Calculated properties

* Au3Yb (space group Pmmn, No. 59): r2SCAN meta-GGA net spin moment 0.0 μB per atom
* AgEuSeF (space group P4/nmm, No. 129): r2SCAN meta-GGA (remark: without LO-TO splitting) highest Γ-point phonon frequency 279 cm-1
* LaPdPb (space group P63mc): rev-vdW-DF2 (remark: without LO-TO splitting) highest Γ-point phonon frequency 143 cm-1
* Ge1−xSnx (x = 0.125)/Si0.53125Ge0.375Sn0.09375 interface grown on Ge0.9Sn0.1(001): HSE06 with spin–orbit coupling VBO (Ge0.875Sn0.125 relative to Si0.53125Ge0.375Sn0.09375) 0.330 eV, computed energy gap of Ge0.875Sn0.125 0.280 eV